Computed values

crystal & space group & system & theory & result & measured \\
\hline
Y2AlInO6 & P21/c & - & PBEsol & wavenumber of the lowest-lying optical phonon at the Brillouin zone centre (negative if imaginary) 94.22 1/cm; average ε$_∞$ 4.396; zero-frequency electronic refractive index (directional average) 2.097 & - \\
tetragonal LuScNb$_2$O$_8$ & I$\bar{4}$m2 & - & HSE06 & wavenumber of the lowest-lying optical phonon at the Brillouin zone centre (negative if imaginary) -29.93 1/cm & - \\
Cu2SnTe3 & Imm2 & at 1.5 GPa & PBEsol & wavenumber of the lowest-lying optical phonon at the Brillouin zone centre (negative if imaginary) 42.76 1/cm & - \\
Bi3SbSTe5 & R3m & - & PET-OMat-S+D3(BJ) (machine-learned potential) & wavenumber of the lowest-lying optical phonon at the Brillouin zone centre (negative if imaginary) 17.49 1/cm & - \\
trigonal KCdSbCl$_6$ & P312 & -2% (0001) biaxial strain & HISS+SOC & wavenumber of the lowest-lying optical phonon at the Brillouin zone centre (negative if imaginary) 23.80 1/cm & - \\
orthorhombic Ga$_3$InNAs$_3$ & Amm2 & - & PET-MAD-S 1.6 (machine-learned potential) & wavenumber of the lowest-lying optical phonon at the Brillouin zone centre (negative if imaginary) -74.51 1/cm & - \\
ScAlSe2O6F2 & Pm & - & PBEsol & wavenumber of the lowest-lying optical phonon at the Brillouin zone centre (negative if imaginary) 51.69 1/cm; average ε$_∞$ 3.419; zero-frequency electronic refractive index (directional average) 1.849 & - \\
hexagonal CsScS$_2$ & P6$_3$/mmc & - & PBEsol & wavenumber of the lowest-lying optical phonon at the Brillouin zone centre (negative if imaginary) 50.26 1/cm & - \\
monoclinic Cu$_2$SiS$_3$ & - & - & r2SCAN+D4 & wavenumber of the lowest-lying optical phonon at the Brillouin zone centre (negative if imaginary) 70.59 1/cm; average ε$_∞$ 7.903; zero-frequency electronic refractive index (directional average) 2.811 & - \\
rhombohedral RbFeF$_6$ & R$\bar{3}$m & lattice fixed to that of RbRuF$_6$ & MACE-MPA-0 (machine-learned potential) & wavenumber of the lowest-lying optical phonon at the Brillouin zone centre (negative if imaginary) 29.26 1/cm & - \\
tetragonal NaAg$_4$Cl$_5$ & I4/mmm & - & r2SCAN+D4 & wavenumber of the lowest-lying optical phonon at the Brillouin zone centre (negative if imaginary) 22.81 1/cm; average ε$_∞$ 4.087; zero-frequency electronic refractive index (directional average) 2.022; Δn (n$_e$ − n$_o$) -0.029 & - \\
B19 MoRh & - & strained +4.5% in shear between [100] and [001] & r2SCAN & wavenumber of the lowest-lying optical phonon at the Brillouin zone centre (negative if imaginary) 114.4 1/cm & - \\
lonsdaleite elemental silicon & - & +1% (11$\bar{2}$0) biaxial strain & PBEsol & wavenumber of the lowest-lying optical phonon at the Brillouin zone centre (negative if imaginary) 97.63 1/cm & - \\
tetragonal HfVRuNi & P4mm & - & SevenNet-l3i5 (machine-learned potential) & wavenumber of the lowest-lying optical phonon at the Brillouin zone centre (negative if imaginary) 77.81 1/cm & - \\
tetragonal AgCu$_2$Br$_4$ & I$\bar{4}$ & lattice fixed to that of AgCu$_2$I$_4$ & GFN1-xTB (tight binding) & wavenumber of the lowest-lying optical phonon at the Brillouin zone centre (negative if imaginary) 43.76 1/cm & - \\
tetragonal cadmium orthogermanate & I$\bar{4}$2m & - & HSE06 & wavenumber of the lowest-lying optical phonon at the Brillouin zone centre (negative if imaginary) 92.16 1/cm & - \\
orthorhombic perovskite potassium metaniobate & - & - & PBEsol & wavenumber of the lowest-lying optical phonon at the Brillouin zone centre (negative if imaginary) -49.67 1/cm; average ε$_∞$ 5.551; zero-frequency electronic refractive index (directional average) 2.356 & electronic permittivity = 4.69, refractive index = 2.33 (at 633 nm) \\
Bi2WO6 & Aea2 & - & PBEsol & wavenumber of the lowest-lying optical phonon at the Brillouin zone centre (negative if imaginary) -39.29 1/cm; average ε$_∞$ 6.362; zero-frequency electronic refractive index (directional average) 2.522 & - \\
SrRuTeO6 & P312 & at 10 GPa & MACE-MPA-0 (machine-learned potential) & wavenumber of the lowest-lying optical phonon at the Brillouin zone centre (negative if imaginary) 117.9 1/cm & - \\
Cd3Zn2S2Te3 & R3m & - & Stillinger-Weber (force field) & wavenumber of the lowest-lying optical phonon at the Brillouin zone centre (negative if imaginary) 35.85 1/cm & - \\
orthorhombic Ag$_2$CdSiS$_4$ & Pmn2$_1$ & - & PET-OMAD-S (machine-learned potential) & wavenumber of the lowest-lying optical phonon at the Brillouin zone centre (negative if imaginary) 33.76 1/cm & - \\
trigonal HfSn$_2$S$_6$ & P$\bar{3}$1m & lattice fixed to that of HfTi$_2$S$_6$ & r2SCAN+D3(BJ) & wavenumber of the lowest-lying optical phonon at the Brillouin zone centre (negative if imaginary) 31.74 1/cm & - \\
tetragonal CaMg$_2$NBi & P4/mmm & - & PBEsol & wavenumber of the lowest-lying optical phonon at the Brillouin zone centre (negative if imaginary) 81.87 1/cm; reflectance (589 nm) 41.96 %; RI at 589 nm 4.211; extinction coefficient k at 589 nm 1.367; RI at 193 nm 1.287; extinction coefficient k at 193 nm 2.146 & - \\
orthorhombic Ta$_3$Ir$_5$ & Amm2 & under 3 GPa & PET-MAD-S 1.6 (machine-learned potential) & wavenumber of the lowest-lying optical phonon at the Brillouin zone centre (negative if imaginary) 74.94 1/cm & - \\
monoclinic ZnCd$_2$C$_3$N$_6$ & C2/m & +2% (010) biaxial strain & PBEsol & wavenumber of the lowest-lying optical phonon at the Brillouin zone centre (negative if imaginary) 82.67 1/cm; average ε$_∞$ 4.757; zero-frequency electronic refractive index (directional average) 2.181 & - \\
PbGeSi3 & R3m & - & r2SCAN & wavenumber of the lowest-lying optical phonon at the Brillouin zone centre (negative if imaginary) 35.52 1/cm & - \\
monoclinic CaPbS$_2$ & C2/m & - & PET-OMAD-S (machine-learned potential) & wavenumber of the lowest-lying optical phonon at the Brillouin zone centre (negative if imaginary) 40.90 1/cm & - \\
cubic PtCuAgSb & F$\bar{4}$3m & - & SevenNet-0 (machine-learned potential) & wavenumber of the lowest-lying optical phonon at the Brillouin zone centre (negative if imaginary) 65.79 1/cm & - \\
Zn5S3Te2 & C2 & -3% uniaxial strain along [010] & PBEsol & wavenumber of the lowest-lying optical phonon at the Brillouin zone centre (negative if imaginary) 72.34 1/cm & - \\
orthorhombic TaW$_3$Ru$_2$ & Cmm2 & - & PET-MAD-S 1.6 (machine-learned potential) & wavenumber of the lowest-lying optical phonon at the Brillouin zone centre (negative if imaginary) -110.3 1/cm & - \\
orthorhombic zinc metavanadate & Amm2 & - & MACE-MPA-0 (machine-learned potential) & wavenumber of the lowest-lying optical phonon at the Brillouin zone centre (negative if imaginary) 70.41 1/cm & - \\
Ga2PSb & Cm & - & PBEsol & wavenumber of the lowest-lying optical phonon at the Brillouin zone centre (negative if imaginary) 45.68 1/cm & - \\